formula	symmetry	theory	remark	result
NbSe₂I₂	C2/m, No. 12	r2SCAN+rVV10	-	magnetic moment 0.00 μB/formula unit
Mg₂SnSiP₄	I-4, No. 82	r2SCANh	-	total spin moment 0.00 μB/formula unit
LaVAl₂	P6₃/mmc, No. 194	r2SCAN meta-GGA	-	total magnetic moment 1.11 μB/formula unit
LaCuF₆	R-3, No. 148	HSE06 hybrid DFT	other calculations of this phase find no net moment	magnetic moment 2.0 μB per formula unit
Hf₃VS₄Se₄	P-3m1, No. 164	rev-vdW-DF2	another spin order may be lower	net magnetic moment 1.05 μB/formula unit
Na2Mn5O10	C2/m	r2SCAN+U	-	net magnetic moment 17.0 μB per formula unit
Y₂C electride	-	PBE+D3	-	magnetic moment 0.4 μB/formula unit
rutile VO2	P42/mnm	optB86b-vdW	-	total spin moment 1.00 μB/formula unit
Na₁₅Ge₄	I-43d, No. 220	r2SCAN meta-GGA	the magnetic order is undecided	total spin moment per formula unit 0.82 μB
Mg₂MnI₃Br₃	P1, No. 1	rVV10	another spin order may be lower	magnetic moment 5.00 μB/formula unit
Heusler Au2ZrIn	Fm-3m	r2SCAN meta-GGA	-	magnetic moment 0.00 μB per formula unit
Mg2MnTa2O8	C2/c	r2SCAN+U	-	net moment m per formula unit 0.00 μ_B
LiFe₆P₄	P-6m2, No. 187	DFT (PBE)	-	total spin moment 6.10 μB per formula unit
HfAl₂Mn₃	P4/mmm, No. 123	rev-vdW-DF2+SOC	doubtful: the result may owe much to the strain of another method's geometry; another spin order may be lower	net moment 6.90 μB/formula unit
Sc₂Nb₂C₃S	P6₃/mmc, No. 194	r2SCAN meta-GGA	-	total magnetic moment 0.00 μB per formula unit
Ca4MnHgO6	C2/m	DFT (PBEsol)	another spin order may be lower	magnetic moment per formula unit 4.98 μB